We ran B3LYP on ScAgS2 (space group P3m1, #156) and found that its unit cell volume (4 atoms) is 88.00 Å³.
We ran r2SCAN+rVV10 on Hf3ZrSe12 (space group Cm) and found that its unit cell volume is 759.0 Å³, its number of formula units Z is 2 and its volume per atom is 23.72 Å³.
When Al4NiSc2Ge2 (space group I4/mmm, #139) is calculated with r2SCAN, the unit cell volume is 303.3 Å³, the number of atoms in the cell is 18 and the volume per atom is 16.85 Å³.
When WFe2B3 (space group Amm2) is calculated with SevenNet-l3i5 (machine-learned potential), the conventional cell volume (24 atoms) is 214.3 Å³.
When YTb2Rb3O6 (space group C2/m, #12) is calculated with r2SCAN, the unit cell volume is 413.5 Å³ and the number of formula units Z is 2.
We ran PBE on HFeSe2 (space group Pnnm) and found that its unit cell volume (Z = 2) is 114.9 Å³ and its volume per atom is 14.36 Å³.
When LaEuGe2O7 (space group C2) is calculated with r2SCAN, the cell volume (22 atoms) is 333.5 Å³ and the volume per atom is 15.16 Å³.
We ran vdW-DF2 on HfCaK2S4 (space group P2/m, #10) and found that its unit cell volume is 208.0 Å³ and its number of formula units Z is 1.
When Hg2BOF3 (space group Cm) is calculated with r2SCAN+rVV10, the cell volume (14 atoms) is 213.1 Å³ and the volume per atom is 15.22 Å³.
We ran PBEsol on In3NP2 (space group Imm2) and found that its unit cell volume is 259.4 Å³ and its number of atoms in the cell is 12.
We ran PBE+D3(BJ) on MoWSeTe3 (space group P3m1, #156) and found that its volume of the unit cell is 138.1 Å³ and its number of formula units Z is 1.
We ran LDA on half-Heusler FeTiTe and found that its volume of the conventional unit cell is 191.4 Å³ and its number of atoms in the cell is 12.
We ran PBEsol+D3(BJ) on AgHSe (space group Aem2, #39) and found that its cell volume V (Z = 4) is 214.2 Å³ and its volume per atom is 17.85 Å³.
We ran PBEsol on WTiCs2Br6 (space group P-3m1, #164) and found that its conventional cell volume is 296.2 Å³ and its number of atoms in the cell is 10.
We ran PBEsol on WZrO5 (space group I4mm, #107) and found that its unit cell volume (Z = 2) is 273.4 Å³.
When Mo2Al (space group Fm-3m) is calculated with PBE, the conventional cell volume is 212.4 Å³ and the number of formula units Z is 4.
We ran SOGGA11 on InAgAuCu (space group Pmm2, #25) and found that its unit cell volume (8 atoms) is 142.6 Å³ and its volume per atom is 17.83 Å³.
We ran PBEsol on Y3In2Al3N8 (space group Cm) and found that its cell volume (32 atoms) is 375.5 Å³.
We ran r2SCAN+rVV10 on WRe2S5Te (space group P3m1) and found that its volume of the unit cell (9 atoms) is 171.0 Å³.
When SnCd2SSe2 (space group P-3m1, #164) is calculated with LDA, the volume of the conventional unit cell (Z = 1) is 131.3 Å³.
When AlB3Sb4 (space group P-43m, #215) is calculated with revTPSS, the unit cell volume is 166.4 Å³ and the number of formula units Z is 1.
We ran r2SCAN on AuRh5C4 (space group P-3, #147) and found that its unit cell volume is 766.2 Å³ and its number of formula units Z is 6.
We ran LDA on GeSb2Te4 (space group I-4m2) and found that its cell volume (14 atoms) is 427.5 Å³.
We ran r2SCAN on Ba9Ni4Sn5O27 (space group R-3m) and found that its cell volume (hexagonal axes) is 1920 Å³ and its number of atoms in the cell is 135.
When InTi3O6 (space group R3, #146) is calculated with SevenNet-l3i5 (machine-learned potential), the unit-cell volume (hexagonal axes, 30 atoms) is 347.8 Å³.
We ran RPBE on AlSb and found that its cell volume (Z = 4) is 248.4 Å³.
We ran LAK on L12-ordered Cu3Ag and found that its unit cell volume is 55.80 Å³ and its number of formula units Z is 1.
When In2GaZr (space group I4/mmm, #139) is calculated with PBEsol, the cell volume V is 160.9 Å³, the number of atoms in the cell is 8 and the volume per atom is 20.11 Å³.
We ran MACE-MPA-0 (a learned potential that was trained on PBE), at its own relaxed structure and not DFT's on Hf2Au (space group I4/mmm) and found that its unit cell volume is 122.0 Å³ and its number of atoms in the cell is 6.
When Y2Ni2Pb (space group Cmmm) is calculated with r2SCAN+rVV10, the volume of the conventional unit cell (Z = 2) is 204.9 Å³ and the volume per atom is 20.49 Å³.
We ran HSE12+SOC on ScTe (space group P-6m2, #187) and found that its cell volume V is 50.10 Å³, its number of formula units Z is 1 and its volume per atom is 25.05 Å³.
When AlAgSi2S6 (space group Cc, #9) is calculated with PBE, the unit cell volume (Z = 4) is 958.0 Å³.